Simulation summary

1. RhScRa3O6 (C2/m): r²SCAN energy above competing phases -34 meV/atom